Simulation summary

Q: What does optPBE-vdW give for FeV5 in Cmmm?
A: The unit cell volume is 153.0 Å³ and the number of formula units Z is 2.

Task: estimate the r²SCAN result for InNi6V in P4/mmm.
Answer: unit-cell volume (Z = 1) 93.81 Å³

Q: What does HSE06 give for CsCl-type caesium auride in Pm-3m?
A: The unit-cell volume (2 atoms) is 84.08 Å³.

Q: What does LDA give for Li (metallic lithium) in Cmcm?
A: The unit-cell volume is 74.24 Å³ and the number of atoms in the cell is 4.

Task: estimate the LDA result for InZn2 in C2/m.
Answer: unit cell volume (6 atoms) 104.0 Å³

Task: estimate the PBEsol result for Zn2Ti6C in P-62m.
Answer: cell volume V 129.1 Å³ and number of formula units Z 1

Q: What does PET-MAD-S 1.6 (machine-learned potential) give for Zn2AuAgZr2 in P-6m2?
A: The cell volume V (Z = 1) is 107.3 Å³ and the volume per atom is 17.89 Å³.

Task: estimate the MACE-MPA-0 (machine-learned potential) result for BiTa2Li3O9 in P-3m1.
Answer: unit cell volume 199.4 Å³ and number of atoms in the cell 15

Task: estimate the MACE-MPA-0+D3(BJ) (machine-learned potential) result for Ti3HfO8 in Cm.
Answer: unit cell volume 305.4 Å³ and number of formula units Z 2

Task: estimate the PET-OMat-S+D3(BJ) (machine-learned potential) result for Ga4Al2N2P3As in P1.
Answer: unit-cell volume (Z = 1) 205.8 Å³

Task: estimate the r²SCAN result for RhAl8Ca3O16 in Cm.
Answer: unit cell volume 572.3 Å³ and number of formula units Z 2

Task: estimate the PBEsol result for Be2LiNa3F8 in C2/c.
Answer: unit cell volume 618.2 Å³ and number of atoms in the cell 56

Task: estimate the MACE-MPA-0 (machine-learned potential) result for Rb3OI in P63/mmc.
Answer: cell volume V (Z = 2) 385.0 Å³

Task: estimate the PET-OMat-S (machine-learned potential) result for BiFeV in P63/mmc.
Answer: cell volume (6 atoms) 98.93 Å³

Task: estimate the SevenNet-0 (machine-learned potential) result for Al3CoRh2Hf3 in P-62m (remark: doubtful: it relaxed to a cell whose proportions differ from the given one's by over 8%).
Answer: unit cell volume 147.4 Å³ and number of atoms in the cell 9

Q: What does r²SCAN give for WTi in Pmmn?
A: The unit cell volume is 130.1 Å³ and the number of atoms in the cell is 8.